monoclinic YAgSe₂ (C2/m, No. 12) was studied in HSE, where its mean distance from Se to its 5 nearest neighbours equals 2.808 Å.